Computed values

Task: estimate the r²SCAN result for Sr₂PrSbO₆ [P2₁/c, no. 14].
Answer: rms displacement of Sr along the a axis at 298 K 0.089 angstrom, √⟨u_b²⟩ of Sr at 298 K 0.087 angstrom, √⟨u_c²⟩ of Sr at 298 K 0.090 angstrom, rms displacement of Pr along the a axis at 298 K 0.070 angstrom, √⟨u_b²⟩ of Pr at 298 K 0.067 angstrom and √⟨u_c²⟩ of Pr at 298 K 0.071 angstrom

Task: estimate the r²SCAN result for HfGa2-type TiAl₂.
Answer: ωp 3.4 eV, rms electron speed at EF 0.47 ×10⁶ m/s, sum of the spin-up and spin-down DOS at the Fermi energy 0.31 per eV per atom, electron-phonon coupling parameter λep 0.17, λtr 0.18 and λtr-weighted median phonon energy 28 meV

Q: What does r2SCAN+rVV10 give for amorphous In74Al13Hf13 oxide (remark: a learned potential made the glass; this method failed its lab check; its conductivities tend to be low)?
A: The thermal conductivity (Allen-Feldman, 300 K) is 0.782 W/m·K and the thermal diffusivity coefficient at 300 K is 0.317 mm²/s.

Task: estimate the r2SCAN+rVV10 result for Te₂Se [R3m, no. 160].
Answer: root-mean-square displacement of Te along one axis at 298 K 0.128 angstrom and root-mean-square displacement of Se along one axis at 298 K 0.131 angstrom